formula; symmetry; case; functional; remark; result
AgGaSiS4; I-4; Ga on Si's site; hybrid DFT (HSE06); further charges may be stable; "transition level above valence band (+1/0) 0.08 eV; transition level below conduction band (+1/0) 3.48 eV; transition level above valence band (0/-1) 0.46 eV; transition level below conduction band (0/-1) 3.10 eV"
BaYCuTe2Se; Cmcm; interstitial H; r2SCAN+rVV10 with HSE06 band edges; -; "transition level above valence band (+1/0) 0.59 eV; transition level below conduction band (+1/0) 0.68 eV; transition level above valence band (0/-1) 0.83 eV; transition level below conduction band (0/-1) 0.44 eV"
1T-HfS2; -; Al substitutional on Hf; hybrid DFT (HSE06); further charges may be stable; "transition level above valence band (+1/-1) 0.24 eV; transition level below conduction band (+1/-1) 1.62 eV"
monoclinic Dy2O3; C2/m; N on O's site, site 2a at 0 0 0; hybrid DFT (HSE06); "further charges may be stable; 4f levels left out"; "transition level above valence band (+3/0) 1.50 eV; transition level below conduction band (+3/0) 4.06 eV; transition level above valence band (0/-1) 1.98 eV; transition level below conduction band (0/-1) 3.58 eV"
SrCaTeSe; R3m; N substitutional on Se; hybrid DFT (HSE06); further charges may be stable; "transition level above valence band (+1/0) 0.02 eV; transition level below conduction band (+1/0) 2.40 eV; transition level above valence band (0/-1) 0.64 eV; transition level below conduction band (0/-1) 1.77 eV"
HfZrO4; Pc; vacancy of Hf next to a vacancy of O, an ordered alloy; hybrid DFT (HSE06); "the host may rearrange around v_Hf–v_O(+2); a lower state of v_Hf–v_O(+2) may be missing; the host may rearrange around v_Hf–v_O(+1)"; "transition level above valence band (+2/+1) 1.29 eV; transition level below conduction band (+2/+1) 4.29 eV"
α-AgSbS2; C2/c; S-site vacancy, site 8f at 0.14 0.15 0.7; hybrid DFT (HSE06); further charges may be stable; "transition level above valence band (+2/0) 0.72 eV; transition level below conduction band (+2/0) 1.40 eV"
ZnBe2S3; Fdd2; antisite Zn on the S sublattice, site 16b at 0.02 0.08 0.62; r2SCAN with HSE06 band edges; -; "transition level above valence band (+2/+1) 1.97 eV; transition level below conduction band (+2/+1) 2.13 eV; transition level above valence band (+1/0) 2.50 eV; transition level below conduction band (+1/0) 1.60 eV; transition level above valence band (0/-1) 3.23 eV; transition level below conduction band (0/-1) 0.87 eV"
O1-NiO2; P-3m1; C on O's site; r2SCAN+rVV10 with HSE06 band edges; further charges may be stable; "transition level above valence band (0/-1) 1.80 eV; transition level below conduction band (0/-1) 0.68 eV"
C4H4CaO6; C2/c; H-site vacancy, site 8f at 0.23 0.22 0.89; hybrid DFT (HSE06); -; "transition level above valence band (+1/0) 2.60 eV; transition level below conduction band (+1/0) 3.71 eV; transition level above valence band (0/-1) 3.76 eV; transition level below conduction band (0/-1) 2.55 eV"
2H-WSe2; -; W-site vacancy; hybrid DFT (HSE06); -; "transition level above valence band (0/-1) 0.52 eV; transition level below conduction band (0/-1) 1.00 eV; transition level above valence band (-1/-2) 1.07 eV; transition level below conduction band (-1/-2) 0.45 eV"
non-crystalline In–O (40 at.% In and 60 at.% O); -; Eu substitutional on In, mean over sites; DFT (r2SCAN); "the same calculation in HSE06 failed its lab check; a learned potential made the glass"; transition level above valence band (+1/0) 0.05 eV